Crystal, Symmetry, Functional, Result
Zr2Ni6Ge, P-3m1, r2SCAN, mean Bader charge (Zr) 1.67 e; mean Bader charge (Ni) -0.51 e; mean Bader charge (Ge) -0.26 e
C6H4BrCu2N5, Cc, r2SCAN+rVV10, mean Bader charge (Cu) 0.67 e; mean Bader charge (C) 0.33 e; mean Bader charge (N) -0.63 e; mean Bader charge (H) 0.11 e; mean Bader charge (Br) -0.62 e
magnesium platinum gallium boride Mg2Pt5GaB2, P4/mbm, r2SCAN, mean Bader charge (Mg) 1.68 e; mean Bader charge (Pt) -0.88 e; mean Bader charge (Ga) 0.70 e; mean Bader charge (B) 0.17 e
BTO, C222_1, r2SCAN, mean Bader charge (Ba) 1.59 e; mean Bader charge (Ti) 2.29 e; mean Bader charge (O) -1.29 e
Mg3Pd4Bi intermetallic, R-3m, r2SCAN, mean Bader charge (Mg) 1.59 e; mean Bader charge (Pd) -1.21 e; mean Bader charge (Bi) 0.07 e
calcium nickel silicide Ca7Ni4Si13, P4/m, r2SCAN, mean Bader charge (Ca) 1.32 e; mean Bader charge (Ni) -0.74 e; mean Bader charge (Si) -0.48 e
barium lanthanum iron oxide BaLaFe2O6, P4/mmm, r2SCAN+U, mean Bader charge (Ba) 1.58 e; mean Bader charge (La) 2.19 e; mean Bader charge (Fe) 1.93 e; mean Bader charge (O) -1.27 e
C13H16Cl2N4O4S, P-1, r2SCAN+rVV10, mean Bader charge (C) 0.45 e; mean Bader charge (H) 0.09 e; mean Bader charge (O) -1.29 e; mean Bader charge (N) -1.35 e; mean Bader charge (S) 3.65 e; mean Bader charge (Cl) -0.23 e
Ni5AuAl6, Cmmm, r2SCAN, mean Bader charge (Ni) -1.71 e; mean Bader charge (Au) -2.46 e; mean Bader charge (Al) 1.83 e
C3N3OZr8, R-3m, r2SCAN, mean Bader charge (Zr) 1.75 e; mean Bader charge (C) -2.23 e; mean Bader charge (O) -1.48 e; mean Bader charge (N) -1.94 e
scandium hafnium copper germanide Sc2HfCu4Ge4, Immm, r2SCAN, mean Bader charge (Sc) 1.56 e; mean Bader charge (Hf) 1.59 e; mean Bader charge (Cu) -0.25 e; mean Bader charge (Ge) -0.93 e
potassium lithium zinc fluoride K3LiZn2F9, P-3m1, r2SCAN, mean Bader charge (K) 0.90 e; mean Bader charge (Li) 0.92 e; mean Bader charge (Zn) 1.62 e; mean Bader charge (F) -0.76 e
LaGaBr4, C2/m, r2SCAN+rVV10, mean Bader charge (La) 2.00 e; mean Bader charge (Ga) 0.69 e; mean Bader charge (Br) -0.67 e
sodium strontium plutonium bromide Na2SrPuBr8, P2/m, r2SCAN+U, mean Bader charge (Na) 0.89 e; mean Bader charge (Sr) 1.61 e; mean Bader charge (Pu) 2.13 e; mean Bader charge (Br) -0.69 e
sodium lithium barium hydride NaLiBa2H6, Fm-3m, r2SCAN, mean Bader charge (Na) 0.79 e; mean Bader charge (Li) 0.87 e; mean Bader charge (Ba) 1.41 e; mean Bader charge (H) -0.75 e
La2Rh3PdSi4, P-4m2, r2SCAN, mean Bader charge (La) 1.58 e; mean Bader charge (Rh) -1.18 e; mean Bader charge (Pd) -0.76 e; mean Bader charge (Si) 0.28 e
potassium neptunium tantalum oxide KNpTaO6, Imma, r2SCAN+U, mean Bader charge (K) 0.93 e; mean Bader charge (Np) 2.90 e; mean Bader charge (Ta) 3.07 e; mean Bader charge (O) -1.15 e
CaCu3Ga2Nb2O12, Pn-3, r2SCAN+U, mean Bader charge (Ca) 1.61 e; mean Bader charge (Cu) 1.22 e; mean Bader charge (Ga) 2.04 e; mean Bader charge (Nb) 2.87 e; mean Bader charge (O) -1.26 e
MgNiAl intermetallic, Pnma, r2SCAN, mean Bader charge (Mg) 1.57 e; mean Bader charge (Ni) -2.78 e; mean Bader charge (Al) 1.21 e
BCsK2S3, Pmmn, r2SCAN+rVV10, mean Bader charge (Cs) 0.82 e; mean Bader charge (K) 0.80 e; mean Bader charge (B) 1.74 e; mean Bader charge (S) -1.39 e
rubidium mercury technetium chloride Rb2HgTcCl6, C2/m, r2SCAN+rVV10, mean Bader charge (Rb) 0.88 e; mean Bader charge (Hg) 0.02 e; mean Bader charge (Tc) 1.72 e; mean Bader charge (Cl) -0.58 e
FePd8Au3 intermetallic, P-1, r2SCAN, mean Bader charge (Fe) 0.91 e; mean Bader charge (Pd) -0.05 e; mean Bader charge (Au) -0.18 e
MgNi3O14P4, P2_1/c, r2SCAN+U, mean Bader charge (Mg) 1.81 e; mean Bader charge (Ni) 1.43 e; mean Bader charge (P) 3.88 e; mean Bader charge (O) -1.54 e
cesium lithium arsenide CsLi2As, Pmmn, r2SCAN+rVV10, mean Bader charge (Cs) 0.66 e; mean Bader charge (Li) 0.85 e; mean Bader charge (As) -2.37 e
iron rhodium oxide Fe2RhO6, P4_2/mnm, r2SCAN+U, mean Bader charge (Fe) 2.00 e; mean Bader charge (Rh) 1.88 e; mean Bader charge (O) -0.98 e
Sr3AgZn intermetallic, P2_1/m, r2SCAN, mean Bader charge (Sr) 1.14 e; mean Bader charge (Ag) -2.20 e; mean Bader charge (Zn) -1.22 e
strontium palladium hydride Sr2PdH4, Pnma, r2SCAN, mean Bader charge (Sr) 1.45 e; mean Bader charge (Pd) -0.66 e; mean Bader charge (H) -0.56 e
CsNaHgTe2, I-4m2, r2SCAN+rVV10, mean Bader charge (Cs) 0.78 e; mean Bader charge (Na) 0.82 e; mean Bader charge (Hg) 0.04 e; mean Bader charge (Te) -0.82 e
SrCu2Si, Cmcm, r2SCAN, mean Bader charge (Sr) 1.36 e; mean Bader charge (Cu) -0.46 e; mean Bader charge (Si) -0.43 e
Ta7Mo, R-3m, r2SCAN, mean Bader charge (Ta) 0.09 e; mean Bader charge (Mo) -0.64 e
potassium molybdenum telluride KMo3Te3, P6_3/m, r2SCAN+rVV10, mean Bader charge (K) 0.80 e; mean Bader charge (Mo) 0.48 e; mean Bader charge (Te) -0.74 e
Fr3ScO3, C2/m, r2SCAN+rVV10, mean Bader charge (Fr) 0.80 e; mean Bader charge (Sc) 1.93 e; mean Bader charge (O) -1.44 e